1. LiNiAl2 intermetallic [Fm-3m, #225]: r2SCAN volume of the conventional unit cell 198.6 Å³, number of atoms in the cell 16
2. potassium tantalum ruthenium oxide K2TaRuO6 [Fm-3m, #225]: PBEsol (remark: not the ground state; doubtful: the cells may be in different spin or electronic states, so their differences needn't come from the stated change) cell volume (40 atoms) 483.0 Å³, volume per atom 12.07 Å³